We ran MACE-MPA-0 (machine-learned potential) on LuYO3 in P3m1 and found that its unit cell volume (5 atoms) is 66.34 Å³ and its volume per atom is 13.27 Å³.

We ran r2SCAN+rVV10 on cubic Ra₂AgSb in Fm-3m and found that its unit cell volume (Z = 4) is 608.6 Å³.

When body-centered cubic Mg is calculated with EAM (force field), the unit cell volume (2 atoms) is 45.17 Å³.

We ran r2SCAN on K2LaPuO6 in Fm-3m and found that its unit cell volume (Z = 4) is 669.2 Å³.

We ran PET-MAD-S 1.6 (machine-learned potential) on tetragonal ZrO₂ in P4₂/nmc and found that its unit cell volume (Z = 2) is 67.85 Å³.

We ran r2SCAN on VMnAl2 in F-43m and found that its unit cell volume (16 atoms) is 203.0 Å³ and its volume per atom is 12.69 Å³.

We ran r2SCAN on GdTiTaO6 in P21/c and found that its unit cell volume (Z = 4) is 431.3 Å³ and its volume per atom is 11.98 Å³.

We ran HISS on orthorhombic MnPt₅ in Cmmm and found that its unit cell volume is 180.9 Å³ and its number of formula units Z is 2.

When cubic FeSi₂ in Fm-3m is calculated with r2SCAN, the unit cell volume (12 atoms) is 154.9 Å³ and the volume per atom is 12.91 Å³.

When tetragonal Ir₅Pd in P4/mmm is calculated with r2SCAN+rVV10, the unit cell volume is 85.08 Å³ and the number of formula units Z is 1.

We ran HISS on tetragonal Sc₃Ti₃Ru₂Al₄ in I4/mmm and found that its unit cell volume (24 atoms) is 394.5 Å³.

When ZnCuP in P-62m is calculated with PET-OMAD-S (machine-learned potential), the unit cell volume (Z = 3) is 122.0 Å³.

We ran PET-OMat-S (machine-learned potential) on tetragonal CoAu₂Zn₅ in I4/mmm and found that its unit cell volume is 236.0 Å³, its number of atoms in the cell is 16 and its volume per atom is 14.75 Å³.

We ran r2SCAN on rhombohedral MgGaAsS in R3m and found that its unit cell volume (hexagonal axes) is 275.4 Å³ and its number of formula units Z is 3.

When tetragonal Hg₅Se₄Te in I-4m2 is calculated with PET-MAD-S 1.6 (machine-learned potential), the unit cell volume is 618.0 Å³, the number of formula units Z is 2 and the volume per atom is 30.90 Å³.

When orthorhombic Mn₉Te₂Cl₁₆ in Pnnm is calculated with r2SCAN+rVV10, the unit cell volume (Z = 2) is 1214 Å³ and the volume per atom is 22.49 Å³.

We ran PET-OMAD-S+D3(BJ) (machine-learned potential) on trigonal ZnGeN₂ in P3m1 and found that its unit cell volume (Z = 1) is 45.10 Å³ and its volume per atom is 11.27 Å³.

When cubic KTlLiRhF₆ in F-43m is calculated with HSE06, the unit cell volume (40 atoms) is 556.7 Å³ and the volume per atom is 13.92 Å³.

We ran optB88-vdW on cubic ScRhCuAl in F-43m and found that its unit cell volume is 242.7 Å³ and its number of atoms in the cell is 16.

When monoclinic Pd₂PtCo₃O₆ in C2/m is calculated with LDA, the unit cell volume (Z = 2) is 235.7 Å³ and the volume per atom is 9.821 Å³.

When rhombohedral Tb₃Se₂ in R-3m is calculated with r2SCAN+rVV10, the unit cell volume (hexagonal axes) is 395.6 Å³ and the number of formula units Z is 3.

When orthorhombic K₂PdS₂ in Cmc2₁ is calculated with PBEsol, the unit cell volume (20 atoms) is 486.6 Å³.

When orthorhombic ZrNiGe in Pnma is calculated with r2SCAN, the unit cell volume is 186.5 Å³ and the number of atoms in the cell is 12.

When monoclinic NbMoAs₂ in Pc is calculated with PBEsol, the unit cell volume (8 atoms) is 131.6 Å³ and the volume per atom is 16.45 Å³.